Simulation summary

crystal; space group; case; method; remark; result
Bi2 Sb1 Se1 Y4; P2/m, No. 10; -; r2SCAN+rVV10; -; "nearest-neighbour Y–Se distance 3.01 Å; nearest-neighbour Y–Sb distance 3.04 Å; nearest-neighbour Y–Bi distance 3.09 Å"
chalcopyrite ZnSiP2; -; -; DFT (r2SCAN); -; "electron-phonon contribution to the band gap temperature coefficient at 300 K (fixed lattice) -0.27 meV/K; electron-phonon zero-point renormalization of the band gap (fixed lattice) -69 meV; electron-phonon renormalization of the band gap at 300 K (fixed lattice) -119 meV"
CaMgAuSi2; I-4m2; on the lattice of SrMgAuSi2; MACE-MPA-0 (machine-learned potential); -; bulk modulus B_0 52 GPa
Mn2Pd4Pt3; C2/m; -; DFT (r2SCAN); -; "plasma energy 3.00 eV; root mean square (RMS) electron velocity on the Fermi surface 2.45 ×10⁵ m/s; ρ·λ 17.0 ×10⁻¹⁶ Ω m²; ħω_p,min 2.78 eV; maximum plasma frequency 3.38 eV; resistivity × MFP along the best axis 14.7 ×10⁻¹⁶ Ω m²"
W4AuSnC2; P-6m2; -; DFT-PBEsol; -; formation energy from the elements 0.18 eV/atom
C4H8Br2CdO4Pb2; P-1, No. 2; -; r2SCAN+rVV10; -; "average partial charge on lead by Bader partitioning 1.36 e; average partial charge on cadmium by Bader partitioning 1.23 e; average partial charge on hydrogen by Bader partitioning 0.02 e; average partial charge on carbon by Bader partitioning 0.50 e; average partial charge on oxygen by Bader partitioning -1.19 e; average partial charge on bromine by Bader partitioning -0.65 e"
Cu2ZnSiS4 (110) [Pmn21] deposited on SnF3 (100) [Fm-3m]; -; -; r2SCAN+rVV10 with HSE06 band edges; -; "valence band lineup (film measured from the substrate) 2.45 eV; conduction band lineup (film measured from the substrate) 1.18 eV"
AsI3 homobilayer; -; -; r2SCAN+rVV10; this method failed a lab check: normal stiffness; interlayer normal stiffness 25.1 GPa/nm